Calculated properties

r2SCAN meta-GGA gives C15 Fe2Lu (Fd-3m, No. 227) a ρ of 10.1 g/cm3.

r2SCAN shifted to the HSE06 gap gives RbLiSiH6 (P312) a zero-frequency electronic refractive index of 1.69, a high-frequency dielectric constant ε∞ of 2.87, a refractive index n (λ = 589 nm) of 1.73, a long-wavelength birefringence of 0.017, a birefringence (λ = 589 nm) of 0.021 and a constringence of 26.

HSE06 hybrid DFT predicts that the point defect Cl_{Se} in monoclinic BRbSe3 (P21/c, No. 14) (4e site (0.04, 0.69, 0.86)) (remark: further charges may be stable) has a trap level Et − Ev (+/-) of 1.21 eV and a trap depth Ec − Et (+/-) of 1.29 eV.

rVV10 gives C8H2Cl4O4 (C2/m) a calculated minimum direct band gap of 3.472 eV.

HSE06 hybrid DFT predicts that C on As's site in chalcopyrite InAlAs2 (I-42d) has a trap level Et − Ev (0/-) of 0.04 eV and a trap depth Ec − Et (0/-) of 1.60 eV.

r2SCAN+rVV10 and r2SCAN gives ZnS2O6F2 (P-3) a Fröhlich coupling constant α for electrons of 2.96, an electron polaron binding energy Ep of 159 meV, a m*_pol (electron) of 1.2 m_e, a dimensionless Fröhlich hole–phonon coupling constant of 8.95 and an average energy of the polar longitudinal-optic modes of 51 meV.

r2SCAN+DMFT at 600 K with a fixed double counting gives tetragonal CoPd4PtScTi (P4/mmm, No. 123) (double counting: fixed, bands: r2scan, kelvin: 600) a minimum of the magnetic-ion character at the VBM and at the CBM (DMFT, 0 if gapless or if the gap is set by a wide band) of 0.00 %.

r2SCAN+rVV10 gives C12H11CuIN3O (P-1) a distance to the convex hull of 222 meV per atom, an energy of cohesion of 4.95 eV atom⁻¹, a ρ of 2.17 g/cm3 and a SOC-corrected formation energy of -0.081 eV atom⁻¹.